Calculated properties

r2SCAN + spin-orbit coupling predicts that ErAlGe (Cmcm) (remark: The undoped crystal's own electrons and holes change the coefficient by 10 μV/K or more up to 10²¹ per cm³ at 300 K, up to 10²¹ at 600 K and up to 10²¹ at 900 K, and the second set's often at heavier doping and lower temperature too. Those values hang on the overlap, and on giving electrons and holes the same relaxation time. r2SCAN can close a real gap) has a undoped conductivity over relaxation time (c, 300 K) of 370 ×10¹⁸ per Ω m s, a undoped conductivity over relaxation time (c, 600 K) of 370 ×10¹⁸ per Ω m s and a undoped conductivity over relaxation time (c, 900 K) of 370 ×10¹⁸ per Ω m s.

r2SCAN + spin-orbit coupling gives AgHg2AlTe4 (I-42m) (remark: The undoped crystal's own electrons and holes change the coefficient by 10 μV/K or more up to 10¹⁸ per cm³ at 600 K and up to 10¹⁹ at 900 K, and the second set's often at heavier doping and lower temperature too. Those values, of which some even have their sign reversed, hang on the gap, and on giving electrons and holes the same relaxation time. r2SCAN usually makes a gap too narrow. HSE06 gives these bands a gap of 0.74 eV) a undoped conductivity over relaxation time (300 K) of 0.0014 ×10¹⁸ per Ω m s, a undoped conductivity over relaxation time (600 K) of 0.10 ×10¹⁸ per Ω m s and a undoped conductivity over relaxation time (900 K) of 0.53 ×10¹⁸ per Ω m s.

r2SCAN + spin-orbit coupling predicts that La4Ge3 (I-43d) (remark: The undoped crystal's own electrons and holes change the coefficient by 10 μV/K or more up to 10¹⁹ per cm³ at 300 K, up to 10²⁰ at 600 K and up to 10²⁰ at 900 K, and the second set's often at heavier doping and lower temperature too. Those values, of which some even have their sign reversed, hang on the overlap, and on giving electrons and holes the same relaxation time. r2SCAN can close a real gap. HSE06 gives these bands no gap) has a undoped conductivity over relaxation time (300 K) of 3.0 ×10¹⁸ per Ω m s, a undoped conductivity over relaxation time (600 K) of 6.2 ×10¹⁸ per Ω m s and a undoped conductivity over relaxation time (900 K) of 10 ×10¹⁸ per Ω m s.

r2SCAN + spin-orbit coupling predicts that Janus SnSeS (P3m1) (remark: The undoped crystal's own electrons and holes change the coefficient by 10 μV/K or more up to 10¹⁸ per cm³ at 900 K, and the second set's often at heavier doping and lower temperature too. Those values hang on the gap, and on giving electrons and holes the same relaxation time. r2SCAN usually makes a gap too narrow. HSE06 gives these bands a gap of 1.48 eV) has a undoped conductivity over relaxation time (a, 600 K) of 0.00044 ×10¹⁸ per Ω m s, a undoped conductivity over relaxation time (a, 900 K) of 0.031 ×10¹⁸ per Ω m s, a undoped conductivity over relaxation time (c, 600 K) of 0.00016 ×10¹⁸ per Ω m s and a undoped conductivity over relaxation time (c, 900 K) of 0.011 ×10¹⁸ per Ω m s.

r2SCAN + spin-orbit coupling gives In3AsTe3 (Cm) (remark: The undoped crystal's own electrons and holes change the coefficient by 10 μV/K or more up to 10¹⁸ per cm³ at 300 K, up to 10¹⁹ at 600 K and up to 10²⁰ at 900 K, and the second set's often at heavier doping and lower temperature too. Those values, of which some even have their sign reversed, hang on the gap, and on giving electrons and holes the same relaxation time. r2SCAN usually makes a gap too narrow. HSE06 gives these bands a gap of 0.37 eV) a undoped conductivity over relaxation time (best conducting, 300 K) of 0.27 ×10¹⁸ per Ω m s, a undoped conductivity over relaxation time (best conducting, 600 K) of 1.4 ×10¹⁸ per Ω m s, a undoped conductivity over relaxation time (best conducting, 900 K) of 3.2 ×10¹⁸ per Ω m s, a undoped conductivity over relaxation time (second, 300 K) of 0.13 ×10¹⁸ per Ω m s, a undoped conductivity over relaxation time (second, 600 K) of 0.88 ×10¹⁸ per Ω m s and a undoped conductivity over relaxation time (second, 900 K) of 2.1 ×10¹⁸ per Ω m s.

r2SCAN + spin-orbit coupling predicts that Ga7Te10 (R32) (remark: The undoped crystal's own electrons and holes change the coefficient by 10 μV/K or more up to 10¹⁹ per cm³ at 900 K, and the second set's often at heavier doping and lower temperature too. Those values hang on the gap, and on giving electrons and holes the same relaxation time. r2SCAN usually makes a gap too narrow. In the DFT code and without spin-orbit coupling, HSE06 gives these bands a gap of 1.58 eV) has a undoped conductivity over relaxation time (a, 600 K) of 0.00025 ×10¹⁸ per Ω m s, a undoped conductivity over relaxation time (a, 900 K) of 0.011 ×10¹⁸ per Ω m s, a undoped conductivity over relaxation time (c, 600 K) of 0.00048 ×10¹⁸ per Ω m s and a undoped conductivity over relaxation time (c, 900 K) of 0.019 ×10¹⁸ per Ω m s.

r2SCAN + spin-orbit coupling predicts that Ca4Bi2O (I4/mmm) (remark: The undoped crystal's own electrons and holes change the coefficient by 10 μV/K or more up to 10¹⁸ per cm³ at 900 K, and the second set's often at heavier doping and lower temperature too. Those values hang on the gap, and on giving electrons and holes the same relaxation time. r2SCAN usually makes a gap too narrow. HSE06 gives these bands a gap of 0.87 eV) has a undoped conductivity over relaxation time (300 K) of 3.1e-06 ×10¹⁸ per Ω m s, a undoped conductivity over relaxation time (600 K) of 0.0053 ×10¹⁸ per Ω m s and a undoped conductivity over relaxation time (900 K) of 0.081 ×10¹⁸ per Ω m s.

r2SCAN + spin-orbit coupling gives Cd4ZnTe5 (R3m) (remark: The undoped crystal's own electrons and holes change the coefficient by 10 μV/K or more up to 10¹⁸ per cm³ at 900 K, and the second set's often at heavier doping and lower temperature too. Those values hang on the gap, and on giving electrons and holes the same relaxation time. r2SCAN usually makes a gap too narrow. HSE06 gives these bands a gap of 1.28 eV) a undoped conductivity over relaxation time (a, 600 K) of 0.00038 ×10¹⁸ per Ω m s and a undoped conductivity over relaxation time (a, 900 K) of 0.014 ×10¹⁸ per Ω m s.